Calculated properties

r2SCANh gives La7ThTa7SiO32 [P1] a magnetic moment of 0.00 μB/formula unit. DFT (r2SCAN) predicts that RuIr4Co3 [P4/mmm] has a net moment of 7.43 μB/formula unit.